{"formula": "MgBH5", "sg": "C2/c", "xc": "HSE06", "calculated smallest direct gap [eV]": 6.274, "hole mass (harmonic mean over directions) [m_e]": 1.364}
{"formula": "NaBrO3", "sg": "P213", "case": "at 300 K", "xc": "r²SCAN", "lattice thermal conductivity [W/(m K)]": 1.2, "isotopically pure lattice thermal conductivity [W/(m K)]": 1.2, "lattice thermal conductivity in 100 nm grains [W/(m K)]": 1.1, "lattice thermal diffusivity [mm²/s]": 0.56, "isochoric heat capacity [MJ/(m³ K)]": 2.21, "heat capacity weighted anharmonic linewidth percent of frequency": 5.2}
{"formula": "CaSr2I6", "sg": "C2/m, monoclinic", "xc": "r2SCAN+rVV10", "electron mass within layers [m_e]": 0.58, "electron density of states mass [m_e]": 1.2, "effective density of conduction states at 300 K [per cm³]": 3.3e+19, "distance to the next conduction band [eV]": 0.31, "hole mass [m_e]": 0.96, "hole mass within layers [m_e]": 1.8}
{"formula": "C10H19NO6", "sg": "P1", "xc": "r2SCAN+rVV10", "elastic constant (C44) [GPa]": 10.5, "elastic constant (C55) [GPa]": 8.1, "elastic constant (C66) [GPa]": 8.2, "elastic constant (C14) [GPa]": 4.8, "elastic constant (C15) [GPa]": 0.7, "elastic constant (C16) [GPa]": 2.7}
{"formula": "Fm-3m CaSe(100) on I4/mcm SrS2(112), fit 2", "xc": "r2SCAN+rVV10 with HSE06 band edges", "valence offset (film less substrate) [eV]": -0.606, "conduction offset (film less substrate) [eV]": -0.135}
{"formula": "Zn2Ni2Ge", "sg": "P-3m1, trigonal", "case": "(10-10) slab, film 6.8 angstroms in thickness", "xc": "BEEF-vdW", "remark": "doubtful: it includes the strain energy of another functional's geometry", "surface energy [J/m2]": 1.42}
{"formula": "Al3VTi6", "sg": "P2_1/m, monoclinic", "xc": "r²SCAN", "mean Bader charge (Ti) [e]": 0.63, "mean Bader charge (V) [e]": -0.68, "mean Bader charge (Al) [e]": -1.04}
{"formula": "Pu3FeTl2O12", "sg": "C2/m, monoclinic", "xc": "r²SCAN", "effective density of valence states at 300 K [per cm³]": 3.4e+20, "distance to the next valence band of its spin [eV]": 0.07, "distance to the valence top of the other spin [eV]": 0.53}